Computed values

Within r²SCAN, Mn2Pd8Bi (space group C2/m, No. 12) is found to have an E_hull of 17 meV/atom, an E_coh of 4.11 eV/atom, an electronic DOS g(EF) of 0.34 per eV per atom, an unrenormalised electronic heat capacity coefficient of 8.7 mJ/(mol K²), a mass density of 11.22 g/cm³ and a formation energy per atom including spin-orbit coupling of -0.309 eV/atom. CaNi5B2 (space group Immm, No. 71) was studied in r²SCAN, where its E_hull equals 36 meV/atom, its E_coh equals 5.01 eV/atom, its electronic DOS g(EF) equals 0.41 per eV per atom, its unrenormalised electronic heat capacity coefficient equals 7.76 mJ/(mol K²) and its mass density equals 6.65 g/cm³. Within r²SCAN, Ca3OsN3 (space group P6_3/m, No. 176) is found to have an E_hull of 67 meV/atom, an E_coh of 4.92 eV/atom, an electronic DOS g(EF) of 0.26 per eV per atom, an unrenormalised electronic heat capacity coefficient of 4.34 mJ/(mol K²), a mass density of 5.01 g/cm³ and a formation energy per atom including spin-orbit coupling of -0.810 eV/atom. Within r²SCAN, CaYCo4 (space group F-43m, No. 216) is found to have an E_hull of 141 meV/atom, an E_coh of 4.14 eV/atom, an electronic DOS g(EF) of 1.23 per eV per atom, an unrenormalised electronic heat capacity coefficient of 17.40 mJ/(mol K²) and a mass density of 6.52 g/cm³. Within r²SCAN, MgAuIn (space group P-62m) is found to have an E_hull of 48 meV/atom, an E_coh of 2.93 eV/atom, an electronic DOS g(EF) of 0.30 per eV per atom, an unrenormalised electronic heat capacity coefficient of 2.10 mJ/(mol K²), a mass density of 9.20 g/cm³ and a formation energy per atom including spin-orbit coupling of -0.434 eV/atom. Sc2PdGe (space group Fm-3m, No. 225) was studied in r²SCAN, where its E_hull equals 86 meV/atom, its E_coh equals 4.85 eV/atom, its electronic DOS g(EF) equals 0.53 per eV per atom, its unrenormalised electronic heat capacity coefficient equals 5.00 mJ/(mol K²) and its mass density equals 6.11 g/cm³. Measurements on ThSiSe (tetragonal, P4/nmm) find a density of 7.96 g/cm³ (directly measured density). ThSiSe (space group I4/mmm, No. 139) was studied in r²SCAN, where its E_hull equals 18 meV/atom, its E_coh equals 5.73 eV/atom, its electronic DOS g(EF) equals 0.13 per eV per atom, its unrenormalised electronic heat capacity coefficient equals 0.93 mJ/(mol K²), its mass density equals 7.92 g/cm³ and its formation energy per atom including spin-orbit coupling equals -1.347 eV/atom. Er4Sb3 (space group I-43d) was studied in r2SCAN+rVV10 (remark: 4f levels left out), where its E_hull equals 44 meV/atom, its electronic DOS g(EF) equals 0.88 per eV per atom, its unrenormalised electronic heat capacity coefficient equals 14.56 mJ/(mol K²), its mass density equals 9.33 g/cm³ and its formation energy per atom including spin-orbit coupling equals -1.142 eV/atom. Pt8In2Sb (space group P4/mmm) was studied in r²SCAN, where its E_hull equals 0.0 meV/atom, its E_coh equals 5.22 eV/atom, its electronic DOS g(EF) equals 0.48 per eV per atom, its unrenormalised electronic heat capacity coefficient equals 12.3 mJ/(mol K²), its mass density equals 16.95 g/cm³ and its formation energy per atom including spin-orbit coupling equals -0.383 eV/atom. La3NiAg (space group C2/m, No. 12) was studied in r²SCAN, where its E_hull equals 14 meV/atom, its E_coh equals 4.09 eV/atom, its electronic DOS g(EF) equals 0.81 per eV per atom, its unrenormalised electronic heat capacity coefficient equals 9.60 mJ/(mol K²) and its mass density equals 6.78 g/cm³. Within r²SCAN, Mg5Pt3 (space group C2/m, No. 12) is found to have an E_hull of 42 meV/atom, an E_coh of 3.95 eV/atom, an electronic DOS g(EF) of 0.31 per eV per atom, an unrenormalised electronic heat capacity coefficient of 5.92 mJ/(mol K²), a mass density of 8.36 g/cm³ and a formation energy per atom including spin-orbit coupling of -0.714 eV/atom. YPdAg (space group Cmcm, No. 63) was studied in r²SCAN, where its E_hull equals 0.0 meV/atom, its E_coh equals 4.34 eV/atom, its electronic DOS g(EF) equals 0.49 per eV per atom, its unrenormalised electronic heat capacity coefficient equals 3.45 mJ/(mol K²) and its mass density equals 8.22 g/cm³.